DFT results

DFT-r2SCAN predicts that corundum-type Lu₂S₃ has a Fröhlich α (holes) of 1.74, a stabilisation energy of the hole polaron of 68 meV, a m_pol (holes) of 1.1 m_0 and an average LO phonon energy of 38 meV.
DFT-r2SCAN gives CaTi(BO₃)₂ [R-3] a Fröhlich α (holes) of 3.69, a stabilisation energy of the hole polaron of 322 meV and an average LO phonon energy of 85 meV.
DFT-r2SCAN gives Zn₃MoN₄ [Pmn2₁] a Fröhlich α (holes) of 1.27, a stabilisation energy of the hole polaron of 90 meV, a m_pol (holes) of 2.0 m_0 and an average LO phonon energy of 70 meV.